Calculated properties

At the r²SCAN with independent particles and G0W0's gap, at long wavelengths level, Mg2CdTe3 (space group Cc) shows an IPA birefringence Δn(0) in the static limit of 0.007 and an independent-particle refractive index in the long-wavelength limit of 2.30.